## La2Lu2Ge2O in I4/mmm
HSE06 results
cell volume V: 329.5 Å³
number of formula units Z: 2
volume per atom: 23.54 Å³

## Zr3CuZn2 in P4/mmm
MACE-MPA-0 (machine-learned potential) results
unit cell volume (6 atoms): 109.0 Å³
volume per atom: 18.17 Å³